First-principles data

rhombohedral PrRbSe2 (R-3m)
functional: r2SCAN+rVV10 and r2SCAN
mean energy of the longitudinal polar phonons: 23 meV

hexagonal UCeH2Br4 (P-6m2)
functional: r2SCAN+rVV10
first-neighbor distance r(Ce–H): 2.31 Å
first-neighbor distance r(U–H): 2.31 Å
first-neighbor distance r(U–Br): 3.02 Å
first-neighbor distance r(Ce–Br): 3.03 Å